First-principles data

DFT (r2SCAN) run on rhombohedral CaGeSi in No. 166 finished: field gradient Vzz (Ge) = -7.01 ×10²¹ V/m², field gradient's asymmetry (Ge) = 0.00, quadrupole coupling size (Ge) = 33.2 MHz, highest NQR line (Ge) = 5.54 MHz, field gradient Vzz (Si) = -3.49 ×10²¹ V/m², field gradient's asymmetry (Si) = 0.00
r2SCAN+rVV10 run on monoclinic Y4Te3Se2S2 in No. 12 finished: field gradient Vzz (Y) = 2.69 ×10²¹ V/m², field gradient's asymmetry (Y) = 0.78, field gradient Vzz (Se) = -2.95 ×10²¹ V/m², field gradient's asymmetry (Se) = 0.30, field gradient Vzz (S) = -0.31 ×10²¹ V/m², field gradient's asymmetry (S) = 0.77
DFT (r2SCAN) run on monoclinic La2CoAgGa in No. 11 finished: field gradient Vzz (Co) = 3.30 ×10²¹ V/m², field gradient's asymmetry (Co) = 0.18, quadrupole coupling size (Co) = 33.6 MHz, highest NQR line (Co) = 7.17 MHz, field gradient Vzz (Ag) = 9.02 ×10²¹ V/m², field gradient's asymmetry (Ag) = 0.14
DFT (r2SCAN) run on tetragonal La2Pt2Zn in No. 127 finished: field gradient Vzz (La) = -7.30 ×10²¹ V/m², quadrupole coupling size (La) = 36.3 MHz, highest NQR line (La) = 7.70 MHz, field gradient Vzz (Zn) = 2.25 ×10²¹ V/m², field gradient's asymmetry (Zn) = 0.00
DFT (r2SCAN) run on tetragonal Sc4HfRu5 in No. 123 finished: field gradient Vzz (Hf) = 1.34 ×10²¹ V/m², field gradient's asymmetry (Hf) = 0.00, quadrupole coupling size (Hf) = 109 MHz, highest NQR line (Hf) = 23.3 MHz
DFT (r2SCAN) run on trigonal AcCuAsH in No. 156 finished: field gradient Vzz (Ac) = 10.2 ×10²¹ V/m², field gradient's asymmetry (Ac) = 0.00, field gradient Vzz (Cu) = -0.89 ×10²¹ V/m², field gradient's asymmetry (Cu) = 0.00, quadrupole coupling size (Cu) = 4.73 MHz, highest NQR line (Cu) = 2.36 MHz
r2SCAN+rVV10 run on LaBr2F in R3m finished: field gradient Vzz (La) = 14.3 ×10²¹ V/m², field gradient's asymmetry (La) = 0.00, quadrupole coupling size (La) = 71.2 MHz, highest NQR line (La) = 15.3 MHz, field gradient Vzz (F) = -4.98 ×10²¹ V/m², field gradient's asymmetry (F) = 0.00
r2SCAN+rVV10 run on trigonal Ba2CaSe3 in No. 164 finished: field gradient Vzz (Ba) = -2.58 ×10²¹ V/m², field gradient's asymmetry (Ba) = 0.00, quadrupole coupling size (Ba) = 14.7 MHz, highest NQR line (Ba) = 7.37 MHz, field gradient Vzz (Ca) = 0.79 ×10²¹ V/m², field gradient's asymmetry (Ca) = 0.00
DFT (r2SCAN) run on monoclinic Na5AmTaP4 in No. 9 finished: field gradient Vzz (Ta) = -8.88 ×10²¹ V/m², field gradient's asymmetry (Ta) = 0.29, quadrupole coupling size (Ta) = 680 MHz, highest NQR line (Ta) = 145 MHz
r2SCAN+rVV10 run on CaBi2 in Cmcm finished: field gradient Vzz (Ca) = 0.39 ×10²¹ V/m², field gradient's asymmetry (Ca) = 0.27, quadrupole coupling size (Ca) = 0.384 MHz, highest NQR line (Ca) = 0.082 MHz
r2SCAN+rVV10 run on trigonal InSnS3 in No. 162 finished: field gradient Vzz (In) = -2.22 ×10²¹ V/m², field gradient's asymmetry (In) = 0.00, quadrupole coupling size (In) = 41.4 MHz, highest NQR line (In) = 6.90 MHz, field gradient Vzz (Sn) = -12.0 ×10²¹ V/m², field gradient's asymmetry (Sn) = 0.00
DFT (r2SCAN) run on Bi4ZnO9 in P2/c finished: field gradient Vzz (Zn) = -5.48 ×10²¹ V/m², field gradient's asymmetry (Zn) = 0.21, quadrupole coupling size (Zn) = 16.2 MHz, highest NQR line (Zn) = 4.81 MHz